Computed values

Q: What does DFT-r2SCAN give for BaSrTh2O6 [R3, rhombohedral]?
A: The crystal density is 7.27 g/cm3, the E_hull (compound itself excluded from the hull) is 58 meV per atom and the cohesive energy is 6.89 eV atom⁻¹.

Task: estimate the PBEsol+DMFT at 600 K with a fixed double counting, paramagnetic result for RbNi2S2 [I4/mmm, tetragonal] (double counting: fixed, kelvin: 600).
Answer: DMFT-calculated electronic gap of the paramagnet 0.0 eV, DMFT mass enhancement 1.8, Sommerfeld constant per formula unit calculated within DMFT 30.4 mJ/(mol K²), maximum single-axis long-lived local moment of the paramagnetic phase from DMFT 0.4 Bohr magnetons and maximum DMFT instantaneous local moment √⟨m_z²⟩ 1.09 Bohr magnetons

Q: What does HSEsol give for Na2PtS2 [Cmc21]?
A: The calculated energy band gap is 2.2 eV.

Q: What does SevenNet-l3i5 (machine-learned potential) give for TaVN2 [P-6m2, hexagonal]?
A: The lowest zone-centre optic mode frequency (negative when imaginary) is 125.7 cm-1.